DFT results

BaCa3F4Cl4 (space group I4mm) | WC | unit cell volume 445.0 Å³ | number of formula units Z 2 | volume per atom 18.54 Å³
PbNdV2O5 (space group P4/mmm) | CHGNet 0.3.0 (machine-learned potential) | volume of the conventional unit cell 124.8 Å³ | number of formula units Z 1